DFT-r2SCAN gives orthorhombic Ge1 Si1 Zr1 [Cmcm, orthorhombic] a crystallographic density D_x of 6.06 g cm⁻³, a cohesive energy of 5.37 eV/atom and a DOS(E_F) of 0.215 per eV per atom. r2SCAN+rVV10 gives BaTaO2N [Pmc21] a crystallographic density D_x of 8.70 g cm⁻³ and a cohesive energy of 6.94 eV/atom. DFT-r2SCAN gives tetragonal Ba1 Pb2 Pd2 [P4/nmm, tetragonal] a crystallographic density D_x of 9.68 g cm⁻³, a cohesive energy of 3.77 eV/atom and a DOS(E_F) of 0.61 per eV per atom. DFT-PBE predicts that orthorhombic As1 Cu1 Mn1 [Pnma, orthorhombic] has a crystallographic density D_x of 7.23 g cm⁻³, an energy relative to competing phases of 135 meV/atom, a cohesive energy of 3.50 eV/atom and a DOS(E_F) of 0.06 per eV per atom. DFT-r2SCAN gives tetragonal Pb6 Pd1 Tl1 [I4/m, tetragonal] a crystallographic density D_x of 11.10 g cm⁻³, an energy relative to competing phases of 22 meV/atom, a cohesive energy of 2.96 eV/atom and a DOS(E_F) of 0.48 per eV per atom. r2SCAN+rVV10 predicts that triclinic As1 H3 O6 Si1 [P1, triclinic] has a crystallographic density D_x of 3.74 g cm⁻³, an energy relative to competing phases of 47 meV/atom and a cohesive energy of 4.54 eV/atom. r2SCAN+U gives triclinic Li1 O2 V1 [P-1, triclinic] a crystallographic density D_x of 4.09 g cm⁻³ and an energy relative to competing phases of 27 meV/atom. Measurements on Li1 O2 V1 (R-3m) find a density of 4.4 g/cm³. r2SCAN+rVV10 predicts that inverse spinel CuCo2O4 [Imma, orthorhombic] has a crystallographic density D_x of 6.12 g cm⁻³, an energy relative to competing phases of 85 meV/atom and a cohesive energy of 4.79 eV/atom.